Formula	Symmetry	Functional	Remark	Result
graphite (C)	P63/mmc	r2SCAN+rVV10	-	unit cell volume (4 atoms) 34.78 Å³
silicon tetrafluoride	C2/c, No. 15	r2SCAN+D3(BJ)	doubtful: two programs disagree under rVV10	unit cell volume 271.4 Å³; number of atoms in the cell 20